{"compound": "rhombohedral Li₂MgMnBr₆", "space_group": "R3", "method": "r2SCAN+U", "separation of the two highest valence bands in the VBM spin channel [eV]": 0.00}
{"compound": "trigonal PrGdAg₂O₄", "space_group": "P3̄m1", "method": "r²SCAN", "separation of the two highest valence bands in the VBM spin channel [eV]": 0.00}
{"compound": "monoclinic MnO(PO₄)", "space_group": "C2/c", "method": "r2SCAN+U", "separation of the two highest valence bands in the VBM spin channel [eV]": 0.03}
{"compound": "monoclinic TlGd(CO₃)₂", "space_group": "C2/c", "method": "r²SCAN", "separation of the two highest valence bands in the VBM spin channel [eV]": 0.20}